{"formula": "F6 Ga2 Mo1 Na1", "sg": "Fm3̄m, No. 225", "xc": "r2SCAN", "remark": "another spin order may be lower", "magnetic moment [μB per formula unit]": 3.0}
{"formula": "NiPt", "sg": "R-3m", "xc": "PBEsol", "magnetic moment [μB per formula unit]": 1.03}
{"formula": "Sc2SnS", "sg": "R-3m", "xc": "r2SCAN+rVV10", "net magnetic moment [μB/formula unit]": 0.00}
{"formula": "Na2ReNCl4", "sg": "P4mm", "xc": "rev-vdW-DF2", "magnetic moment per formula unit [μB]": 0.00}
{"formula": "C1 Eu1 N2", "sg": "Pnma, No. 62", "xc": "r2SCAN", "net magnetic moment per f.u. [Bohr magnetons]": 7.0}
{"formula": "Cl2 Hg1", "sg": "Pnma, No. 62", "xc": "r2SCAN", "total magnetic moment [μB/formula unit]": 0.00}
{"formula": "Ni2 O6 Sb1 Sc1", "sg": "R3, No. 146", "xc": "r2SCAN", "remark": "not the ground state", "total magnetic moment [μB/formula unit]": 4.0}
{"formula": "Ca2 O6 Sn1 Ti1", "sg": "R3, No. 146", "xc": "r2SCAN", "magnetic moment per formula unit [μB]": 0.00}